Simulation summary

| formula | symmetry | expt. | functional | electronic heat capacity coefficient γ [mJ/(mol K²)] |
|---|---|---|---|---|
| CoNi₃Ag₂ | P3m1, no. 156 | - | PBEsol+DMFT | 75.06 |
| fluorite-type cobalt disilicide (CoSi2) | - | Sommerfeld coefficient 3.69 mJ/(mol K²) (low-temperature specific heat) | PBEsol+DMFT | 2.559 |